DFT results

We ran r2SCAN meta-GGA on hexagonal CaSc3 (P-6m2) (remark: metallic, and in good metals electrons carry most of the heat) and found that its Debye temperature θD is 322 K and its minimum lattice thermal conductivity κ_min is 0.67 W/m·K.

We ran r2SCAN0 on MgO (magnesium oxide) and found that its Debye temperature θD is 982 K. As measured, MgO (Fm-3m) has a Debye temperature of 942 K (periclase).

When scheelite YLF is calculated with HSE06 hybrid DFT, the Debye temperature θD is 436 K.